First-principles data

r2SCAN predicts that Pd4Cu2Au3 [C2/m] has a cell volume of 271.3 Å³ and a number of atoms in the cell of 18.
r2SCAN+rVV10 gives LiLuTe₂ [R-3m, #166] a conventional cell volume (hexagonal axes) of 328.3 Å³ and a number of atoms in the cell of 12.
r2SCAN gives Hg₂MgS₃ [Immm, #71] a conventional cell volume of 241.8 Å³ and a number of formula units Z of 2.
SevenNet-l3i5+D3(BJ) (machine-learned potential) gives carbon dioxide [P4₂/mnm, #136] a volume of the unit cell (6 atoms) of 86.04 Å³.
PBEsol predicts that MoTi [Pm-3m, #221] has a conventional cell volume of 30.62 Å³ and a number of atoms in the cell of 2.
PBE gives Al₂NiY [Cmcm, #63] a unit cell volume (16 atoms) of 286.7 Å³.
PBEsol gives BiGa₂LaO₆ [P4/mmm, #123] a unit cell volume of 117.7 Å³, a number of formula units Z of 1 and a volume per atom of 11.77 Å³.
PET-OMat-S (machine-learned potential) predicts that FeMn₃Pd₄ [P2/m, #10] has a conventional cell volume (Z = 1) of 118.0 Å³.
PBE gives H₆MnSrY [P4/nmm, #129] a cell volume V (18 atoms) of 185.2 Å³.
rev-vdW-DF2 gives ClGe₂H₃I₂ [P1, #1] a cell volume V of 196.0 Å³, a number of formula units Z of 1 and a volume per atom of 24.50 Å³.
r2SCAN gives Ag₃In₈Ni [P422, #89] a unit cell volume of 256.4 Å³ and a number of atoms in the cell of 12.
optPBE-vdW predicts that MgNi2AuN [P4/mmm] has a unit cell volume of 62.50 Å³ and a number of atoms in the cell of 5.
HSE06 gives 10H-zinc sulfide a volume of the unit cell (Z = 10) of 399.4 Å³.
r2SCAN predicts that SrMgAu4Sn2 [R-3m] has a unit cell volume (hexagonal axes, Z = 3) of 538.8 Å³.
PET-OMat-S (machine-learned potential) gives stannite copper zinc germanium sulfide [I-42m, #121] a volume of the conventional unit cell of 304.5 Å³ and a number of atoms in the cell of 16.
PBE gives C₈MoSi₇ [R3m, #160] a unit cell volume (hexagonal axes, 48 atoms) of 518.6 Å³.
MACE-MPA-0 (machine-learned potential) gives AsCoP [P2₁/c, #14] a conventional cell volume (Z = 4) of 172.6 Å³.
r2SCAN+rVV10 gives Ca3AsN [P63/mmc] a unit cell volume (10 atoms) of 216.9 Å³ and a volume per atom of 21.69 Å³.
PBE predicts that Tm4Fe4Ge7 [Fmm2] has a unit cell volume (120 atoms) of 2020 Å³ and a volume per atom of 16.83 Å³.
r2SCAN gives IrKSe₂ [R-3m, #166] a unit cell volume (hexagonal axes) of 274.6 Å³ and a number of atoms in the cell of 12.
r2SCAN+rVV10 predicts that HLi₃MoO₅ [Cc, #9] has a unit cell volume (Z = 4) of 355.6 Å³.
TM gives Be₂Mg₂SSe₃ [P3m1, #156] a volume of the unit cell of 163.2 Å³ and a number of formula units Z of 1.
SevenNet-l3i5 (machine-learned potential) predicts that GeLa₆S₂Te₃ [C2/m, #12] has a volume of the unit cell of 740.1 Å³ and a number of formula units Z of 2.
r2SCAN+U predicts that FeLiO₆Y₂ [R-3, #148] has a cell volume (hexagonal axes, Z = 3) of 311.4 Å³.
r2SCAN predicts that Ir₃Np₂Zn [R-3m, #166] has a cell volume V (hexagonal axes) of 321.8 Å³, a number of formula units Z of 3 and a volume per atom of 17.88 Å³.
MS-PBEl predicts that As₂Se₄Sr [P1, #1] has a volume of the conventional unit cell of 222.5 Å³ and a number of atoms in the cell of 7.
r2SCAN predicts that strontium azide [I4/mcm, #140] has a volume of the conventional unit cell of 424.5 Å³ and a number of formula units Z of 4.
r2SCAN+rVV10 gives Th4Os2I3 [P-3m1] a unit cell volume (9 atoms) of 291.0 Å³ and a volume per atom of 32.33 Å³.
PET-MAD-S 1.6+D3(BJ) (machine-learned potential) gives In4N3P [Pm] a cell volume (Z = 1) of 140.4 Å³.
PET-OMAD-S (machine-learned potential) gives InN₄Sc₃ [R3m, #160] a volume of the conventional unit cell (hexagonal axes) of 347.7 Å³ and a number of atoms in the cell of 24.
r2SCAN predicts that AlCoPtTa [P4mm, #99] has a volume of the unit cell (Z = 1) of 55.18 Å³ and a volume per atom of 13.79 Å³.
rev-vdW-DF2 predicts that GeCl2 [P62] has a unit cell volume of 271.2 Å³ and a number of formula units Z of 3.